Calculated properties

crystal, space group, method, remark, result
monoclinic InNi2Sb, P21, MACE-MPA-0 (machine-learned potential), doubtful: it relaxed to a cell whose proportions differ from the given one's by over 8%, volume of the unit cell (Z = 2) 134.4 Å³
PdAg4Au4, I4/mmm, r²SCAN, -, volume of the unit cell 306.9 Å³; number of atoms in the cell 18; volume per atom 17.05 Å³
tetragonal AlGa3As4, P-4m2, PBEsol, -, volume of the unit cell 181.6 Å³; number of formula units Z 1
yavapaiite-type BaGe(PO4)2, C2/m, HSE06, -, volume of the unit cell (Z = 2) 316.1 Å³; volume per atom 13.17 Å³
cubic Ti2CN, Fd-3m, r²SCAN, -, volume of the unit cell (64 atoms) 626.6 Å³
trigonal Ca2CN2F2, P-3m1, HSE06, -, volume of the unit cell (7 atoms) 99.96 Å³
tetragonal Ga5CuS8, P-42m, r²SCAN, -, volume of the unit cell (14 atoms) 288.5 Å³
tetragonal Ba3Si4H2, P42/mnm, r²SCAN, -, volume of the unit cell 911.9 Å³; number of formula units Z 4; volume per atom 25.33 Å³
rhombohedral CaSiCl6, R-3, PET-MAD-S 1.6 (machine-learned potential), -, "volume of the unit cell (hexagonal axes, 24 atoms) 567.4 Å³"
FeCuN, P4/nmm, SevenNet-l3i5 (machine-learned potential), -, volume of the unit cell (Z = 2) 60.64 Å³
body-centered cubic Na, -, PBEsol, -, volume of the unit cell 72.55 Å³; number of atoms in the cell 2; volume per atom 36.28 Å³
tetragonal ordered Sn0.5Si0.5O2, I-4, LDA+U, -, volume of the unit cell (12 atoms) 190.8 Å³; volume per atom 15.90 Å³
trigonal Tl2SiF6, P-3m1, r²SCAN, -, volume of the unit cell 137.9 Å³; number of atoms in the cell 9
Zn2SeS, P-4m2, AM05, -, volume of the unit cell (4 atoms) 85.55 Å³
monoclinic B13N2, C2/m, r²SCAN, -, volume of the unit cell (Z = 4) 426.6 Å³
wurtzite-stannite CdCu2GeS4, Pmn21, r2SCAN+D4, -, volume of the unit cell (Z = 2) 312.6 Å³
diamond-cubic Ge, Fd-3m, GFN1-xTB (tight binding), -, volume of the unit cell 195.0 Å³; number of atoms in the cell 8
hexagonal MoN2, P-6m2, r²SCAN, -, volume of the unit cell 28.35 Å³; number of formula units Z 1
monoclinic TaAlN2O, Cc, MACE-MPA-0+D3(BJ) (machine-learned potential), doubtful: it relaxed to a cell whose proportions differ from the given one's by over 8%, volume of the unit cell (20 atoms) 322.6 Å³; volume per atom 16.13 Å³
Sc2Ni3IrGe4, P4mm, r²SCAN, -, volume of the unit cell (Z = 1) 153.7 Å³
trigonal Pd2SnTe3Se3, P3m1, rev-vdW-DF2, -, volume of the unit cell (9 atoms) 215.9 Å³; volume per atom 23.99 Å³
Ra2ThSbO6, R-3, r²SCAN, -, "volume of the unit cell (hexagonal axes, Z = 6) 1045 Å³; volume per atom 17.41 Å³"
half-Heusler BiNiSc, -, WC, -, volume of the unit cell 234.7 Å³; number of atoms in the cell 12
orthorhombic Li6BBiN2, Cmmm, r²SCAN, -, volume of the unit cell (20 atoms) 268.2 Å³
tetragonal SnCrO4, I-4m2, MACE-MPA-0 (machine-learned potential), -, volume of the unit cell (Z = 2) 152.9 Å³
monoclinic Ir2SrO6, P21/m, PBE, -, volume of the unit cell (18 atoms) 246.4 Å³
tetragonal CrLi6O5Br, I-4m2, r2SCAN+U, -, volume of the unit cell 298.7 Å³; number of formula units Z 2
cubic Li3PS4, P-43m, BLYP, -, volume of the unit cell 168.3 Å³; number of atoms in the cell 8; volume per atom 21.04 Å³
HgZn3SeTe3, Amm2, Stillinger-Weber (force field), -, volume of the unit cell 448.9 Å³; number of formula units Z 2
orthorhombic TlKSbF5, Cmcm, r²SCAN, -, volume of the unit cell (Z = 4) 580.5 Å³
orthorhombic PdNi2Ge2, Cmcm, r²SCAN, -, volume of the unit cell 291.6 Å³; number of formula units Z 4
monoclinic FeLiSi2O6, P21, r2SCAN+U, -, volume of the unit cell (80 atoms) 1466 Å³